We ran r2SCAN+rVV10 on tetragonal Ba(O₂)₅ (P4/mmm) (remark: has imaginary modes) and found that its largest imaginary phonon frequency is -71 cm⁻¹.